formula, symmetry, system, theory, result, measured
NdFeO3, Pnma, -, r2SCAN, crystal density 6.94 g/cm^3; energy relative to the most stable decomposition products -25 meV atom⁻¹, "density = 6.96 g/cm³ (single crystal, X-ray density, X-ray diffraction)"
O2Sn, "Pbcn, No. 60", mobile electrons, r2SCAN with spin–orbit coupling, Seebeck coefficient S at T = 300 K and doping concentration 1e+18 cm⁻³ -299 μV K⁻¹; Seebeck coefficient S at T = 300 K and doping concentration 1e+19 cm⁻³ -125 μV K⁻¹; Seebeck coefficient S at T = 300 K and doping concentration 1e+20 cm⁻³ -34 μV K⁻¹, -
CuFeGa2Pt4, "P4/mmm, No. 123", -, r2SCAN, N(E_F) 0.36 per eV per atom, -
O6PbSr5, "C2/m, No. 12", -, r2SCAN, average volume per atom 17.2 Å^3/atom, -